First-principles data

| Compound | Space group | Functional | Maximum longitudinal piezoelectric coefficient e_33* [C m⁻²] | Maximum longitudinal piezoelectric coefficient d_33* [pC/N] | Maximum shear piezoelectric charge constant [pC/N] | Magnitude of d_h [pC/N] | Maximum longitudinal piezoelectric voltage coefficient g_33* [mV m/N] | Maximum k_t² [%] |
|---|---|---|---|---|---|---|---|---|
| LaGaOS2 | Pca21 | r2SCAN | 0.12 | 1.6 | 3.4 | 1.0 | 13.4 | 0.1 |
| Y2AgBiO6 | R3 | r2SCAN | 1.46 | 13.3 | 11.1 | 13.4 | 78.8 | 11.5 |
| MgAgAs-type ScAuSn | - | r2SCAN | 0.27 | 2.2 | 3.8 | 0.0 | 12.3 | 0.2 |
| BaGeB2S6 | P1 | r2SCAN | 0.55 | 12.9 | 25.7 | 4.5 | 135 | 3.0 |